r²SCAN with spin–orbit coupling run on Ag2HgGeTe2S2 (Fmm2), free carriers (electrons) (remark: The undoped crystal's own electrons and holes change the coefficient by 10 μV/K or more up to 10¹⁸ per cm³ at 300 K, up to 10¹⁹ at 600 K and up to 10²⁰ at 900 K, and the second set's often at heavier doping and lower temperature too. Those values hang on the overlap, and on giving electrons and holes the same relaxation time. r2SCAN can close a real gap. HSE06 gives these bands a gap of 0.43 eV) finished: peak relaxation-time-normalized power factor at room temperature = 3.4 ×10¹⁰ W/(m K² s), peak relaxation-time-normalized power factor at 600 K = 12 ×10¹⁰ W/(m K² s), peak relaxation-time-normalized power factor at 900 K = 24 ×10¹⁰ W/(m K² s)